DFT results

When KMgBr3 (Pm-3m) is calculated with HSE06, the calculated band gap is 3.93 eV.

We ran PBEsol on B2 IrAl (remark: doubtful) and found that its density of electronic states g(E) within roughly 0.2 eV on either side of the Fermi level is 0.271 states/eV per atom.

We ran HSE06 on TmAgTe2 (P3m1) (remark: 4f levels left out) and found that its calculated smallest direct gap is 2.56 eV.

When Ba2Mn3CoAs4 (C2/m) is calculated with r2SCAN, the ρ_calc is 5.83 g cm⁻³, the energy above the convex hull of competing phases is 37 meV per atom, the cohesive energy (E_coh) is 3.86 eV per atom and the D(EF) is 0.06 per eV per atom.

We ran PET-MAD-S 1.6+D3(BJ) (machine-learned potential) on a sheet of 3R-MoSSe (R3m) (2 ML) and found that its energy of cleavage is 0.49 J/m².

We ran r2SCAN on ZrOsSi (Pnma) and found that its −ε1/ε2 at 450 nm is 0.00, its reflectance at 450 nm is 47 % and its polarization contrast in reflectance at 450 nm is 5 points.

When P4O8 (C2/c) is calculated with r2SCAN+rVV10, the lattice energy UL is 125.6 kJ/mol and the lattice energy without the van der Waals correction is 58.3 kJ/mol.

We ran WC on Nb₂AsP (P6̄m2) and found that its density of electronic states g(E) within roughly 0.2 eV on either side of the Fermi level is 0.249 states/eV per atom and its average Fermi velocity is 3.003 10⁵ m/s.